{"compound": "lanthanum copper sulfide (LaCuS2)", "space_group": "#14", "method": "r2SCAN meta-GGA", "unit cell volume [Å³]": 331.8, "number of atoms in the cell": 16}
{"compound": "Li2MnCoP2", "space_group": "P-4m2", "method": "DFT (PBE)", "volume of the unit cell [Å³]": 80.78, "number of atoms in the cell": 6}